{"formula": "MnTiSe3", "sg": "P21/m", "xc": "r²SCAN+rVV10", "magnon bandwidth [meV]": 15}
{"formula": "CaLaAlO4", "sg": "I4mm", "case": "at 300 kelvin", "xc": "r²SCAN", "lattice thermal conductivity [W/(m K)]": 6.8, "isotopically pure lattice thermal conductivity [W/(m K)]": 6.8, "lattice thermal conductivity in 100 nm grains [W/(m K)]": 4.9, "lattice thermal diffusivity [mm²/s]": 2.5, "isochoric heat capacity [MJ/(m³ K)]": 2.68, "heat capacity weighted anharmonic linewidth percent of frequency": 2.9}
{"formula": "C2H2N6", "sg": "P21/c", "xc": "r²SCAN+rVV10", "elastic constant (C44) [GPa]": 43.7, "elastic constant (C55) [GPa]": 15.8, "elastic constant (C66) [GPa]": 12.2, "elastic constant (C15) [GPa]": -1.0, "elastic constant (C25) [GPa]": -15.3, "elastic constant (C35) [GPa]": -15.3}
{"formula": "trigonal Ge2Sb2Te5 (0001)/hexagonal CdSe (10-10)", "xc": "r²SCAN+rVV10 with HSE06 band edges", "valence offset (film less substrate) [eV]": 0.89, "conduction offset (film less substrate) [eV]": -0.24}